Task: estimate the DFT (PBEsol) result for chalcopyrite Al₀.₅Ga₀.₅N.
Answer: density ρ 4.744 g cm⁻³, mean nearest-neighbour distance 1.906 Å, a-axis length 4.434 Å, c 8.883 Å and average nearest-neighbor distance at the 4-coordinate Al site 1.891 Å

Q: What does r2SCAN meta-GGA give for Li4FeSb2 (space group Pma2)?
A: The density ρ is 4.08 g cm⁻³, the decomposition energy ΔEd (compound minus competing phases) is 84 meV per atom and the crystal binding energy relative to isolated atoms is 2.78 eV atom⁻¹.

Q: What does r2SCAN meta-GGA give for HgSc₂O₄ (space group C2/m)?
A: The density ρ is 5.93 g cm⁻³ and the crystal binding energy relative to isolated atoms is 5.71 eV atom⁻¹.

Task: estimate the r2SCAN+rVV10 result for NaBa4As3O (space group I4/mcm).
Answer: density ρ 5.04 g cm⁻³ and crystal binding energy relative to isolated atoms 4.04 eV atom⁻¹

Task: estimate the r2SCAN meta-GGA result for TiTaCo4Al2 (space group R-3m).
Answer: density ρ 8.53 g cm⁻³, crystal binding energy relative to isolated atoms 5.39 eV atom⁻¹ and total DOS at the Fermi energy 0.357 per eV per atom

Task: estimate the r2SCAN meta-GGA result for MnFeO3 (space group Pnma).
Answer: density ρ 4.76 g cm⁻³, decomposition energy ΔEd (compound minus competing phases) 32 meV per atom and crystal binding energy relative to isolated atoms 5.13 eV atom⁻¹
In experiments on MnFeO3 (bixbyite, Ia-3), the density is 5.032 g/cm³ (X-ray).

Q: What does r2SCAN+D4 give for antimony pentachloride (space group P6₃/mmc)?
A: The density ρ is 2.64 g cm⁻³ and the decomposition energy ΔEd (compound minus competing phases) is 22 meV per atom.

Q: What does r2SCAN meta-GGA give for ThNiAs₂ (space group P4/nmm)?
A: The density ρ is 9.37 g cm⁻³, the decomposition energy ΔEd (compound minus competing phases) is 52 meV per atom, the crystal binding energy relative to isolated atoms is 5.07 eV atom⁻¹ and the total DOS at the Fermi energy is 0.85 per eV per atom.

Task: estimate the r2SCAN meta-GGA result for BeAlWN₃ (space group P3m1).
Answer: density ρ 7.75 g cm⁻³, decomposition energy ΔEd (compound minus competing phases) 55 meV per atom and crystal binding energy relative to isolated atoms 6.05 eV atom⁻¹

Q: What does r2SCAN meta-GGA give for cubic perovskite LaNiO₃?
A: The density ρ is 7.33 g cm⁻³, the decomposition energy ΔEd (compound minus competing phases) is 23 meV per atom, the crystal binding energy relative to isolated atoms is 5.89 eV atom⁻¹ and the total DOS at the Fermi energy is 0.10 per eV per atom.
In experiments on LaNiO3 (perovskite, R-3c), the density is 7.212 g/cm³ (from unit-cell volume).

Q: What does r2SCAN meta-GGA give for SrTiO3 (space group I4cm)?
A: The density ρ is 5.10 g cm⁻³, the decomposition energy ΔEd (compound minus competing phases) is -47 meV per atom and the crystal binding energy relative to isolated atoms is 6.45 eV atom⁻¹.
In the lab, SrTiO3 (Pm-3m) shows a density of 5.13 g/cm³ (synthetic).

Task: estimate the r2SCAN meta-GGA result for LaAgO₂ (space group R-3m).
Answer: density ρ 5.95 g cm⁻³, decomposition energy ΔEd (compound minus competing phases) 23 meV per atom and crystal binding energy relative to isolated atoms 5.49 eV atom⁻¹

Task: estimate the r2SCAN meta-GGA result for LaB₄C₂ (space group I4/mmm).
Answer: density ρ 5.52 g cm⁻³, decomposition energy ΔEd (compound minus competing phases) 314 meV per atom, crystal binding energy relative to isolated atoms 6.46 eV atom⁻¹ and total DOS at the Fermi energy 0.12 per eV per atom

Task: estimate the r2SCAN+rVV10 result for Rb₃BrCl₂ (space group P4/mmm).
Answer: density ρ 3.65 g cm⁻³, decomposition energy ΔEd (compound minus competing phases) 5 meV per atom and crystal binding energy relative to isolated atoms 3.28 eV atom⁻¹

Task: estimate the DFT (PBE) result for D022 TaNi₃.
Answer: density ρ 11.96 g cm⁻³, decomposition energy ΔEd (compound minus competing phases) -110 meV per atom, crystal binding energy relative to isolated atoms 5.97 eV atom⁻¹ and total DOS at the Fermi energy 0.39 per eV per atom

Task: estimate the r2SCAN meta-GGA result for As₈O₁₁ (space group P1).
Answer: density ρ 4.01 g cm⁻³ and crystal binding energy relative to isolated atoms 4.03 eV atom⁻¹

Q: What does r2SCAN meta-GGA give for diantimony trioxide (space group P2₁/c)?
A: The density ρ is 5.25 g cm⁻³, the decomposition energy ΔEd (compound minus competing phases) is 13 meV per atom and the crystal binding energy relative to isolated atoms is 4.08 eV atom⁻¹.
When Sb2O3 (orthorhombic (valentinite), Pccn) is measured, the density is 5.67 g/cm³ (298 K). When Sb2O3 (phase not stated) is measured, the cohesive energy is 4.14 eV per atom (heats of formation).

Task: estimate the r2SCAN meta-GGA result for MgIn₂Br₄ (space group Fd-3m).
Answer: density ρ 3.74 g cm⁻³, decomposition energy ΔEd (compound minus competing phases) 82 meV per atom and crystal binding energy relative to isolated atoms 2.78 eV atom⁻¹

Task: estimate the r2SCAN+rVV10 result for LaC₉ (space group P-3m1).
Answer: density ρ 3.95 g cm⁻³, crystal binding energy relative to isolated atoms 7.46 eV atom⁻¹ and total DOS at the Fermi energy 0.23 per eV per atom

Q: What does r2SCAN+rVV10 give for RbSrCaCl₅ (space group P2₁/c)?
A: The density ρ is 3.08 g cm⁻³, the decomposition energy ΔEd (compound minus competing phases) is -5 meV per atom and the crystal binding energy relative to isolated atoms is 4.20 eV atom⁻¹.

Task: estimate the r2SCAN+rVV10 result for BiMgO₂Br (space group Amm2).
Answer: density ρ 6.35 g cm⁻³, decomposition energy ΔEd (compound minus competing phases) 103 meV per atom and crystal binding energy relative to isolated atoms 4.18 eV atom⁻¹

Task: estimate the r2SCAN meta-GGA result for RhAu₂Zn₂ (space group I4/mmm).
Answer: density ρ 13.88 g cm⁻³, crystal binding energy relative to isolated atoms 3.36 eV atom⁻¹ and total DOS at the Fermi energy 0.23 per eV per atom

Q: What does DFT (PBEsol) give for Ti₆GeTe₂ (space group P-62m)?
A: The density ρ is 6.51 g cm⁻³ and the total DOS at the Fermi energy is 1.38 per eV per atom.

Task: estimate the r2SCAN meta-GGA result for CaNi3P2 (space group P-3m1).
Answer: density ρ 5.52 g cm⁻³, crystal binding energy relative to isolated atoms 4.56 eV atom⁻¹ and total DOS at the Fermi energy 0.483 per eV per atom

Task: estimate the r2SCAN meta-GGA result for Fe5O8 (space group C2).
Answer: density ρ 4.88 g cm⁻³, decomposition energy ΔEd (compound minus competing phases) 136 meV per atom and crystal binding energy relative to isolated atoms 5.03 eV atom⁻¹

Task: estimate the r2SCAN meta-GGA result for LiCu2Al (space group Fm-3m).
Answer: density ρ 5.39 g cm⁻³, decomposition energy ΔEd (compound minus competing phases) -12 meV per atom, crystal binding energy relative to isolated atoms 3.45 eV atom⁻¹ and total DOS at the Fermi energy 0.27 per eV per atom

Task: estimate the r2SCAN meta-GGA result for Sc4Hf3O12 (space group R3).
Answer: density ρ 6.88 g cm⁻³, decomposition energy ΔEd (compound minus competing phases) 14 meV per atom and crystal binding energy relative to isolated atoms 7.46 eV atom⁻¹

Task: estimate the r2SCAN meta-GGA result for Ti₂NbAl (space group Fm-3m).
Answer: density ρ 5.35 g cm⁻³, decomposition energy ΔEd (compound minus competing phases) 55 meV per atom, crystal binding energy relative to isolated atoms 5.08 eV atom⁻¹ and total DOS at the Fermi energy 0.83 per eV per atom

Task: estimate the r2SCAN meta-GGA result for TlAuTe (space group P6₃/mmc) (spin polarisation off).
Answer: density ρ 9.65 g cm⁻³, crystal binding energy relative to isolated atoms 2.83 eV atom⁻¹ and total DOS at the Fermi energy 0.026 per eV per atom

Q: What does r2SCAN meta-GGA give for CaC2 (space group P3121)?
A: The density ρ is 2.21 g cm⁻³, the decomposition energy ΔEd (compound minus competing phases) is 94 meV per atom and the crystal binding energy relative to isolated atoms is 5.91 eV atom⁻¹.
Experiment gives CaC2 (C11 tetragonal, I4/mmm) a density of 2.22 g/cm³.

Task: estimate the r2SCAN meta-GGA result for Sc₅NiSi₂ (space group Amm2).
Answer: density ρ 3.64 g cm⁻³, crystal binding energy relative to isolated atoms 4.86 eV atom⁻¹ and total DOS at the Fermi energy 0.923 per eV per atom

Q: What does r2SCAN meta-GGA give for Y5Co2Te2 (space group Cmcm)?
A: The density ρ is 5.98 g cm⁻³, the decomposition energy ΔEd (compound minus competing phases) is -8 meV per atom, the crystal binding energy relative to isolated atoms is 4.62 eV atom⁻¹ and the total DOS at the Fermi energy is 0.66 per eV per atom.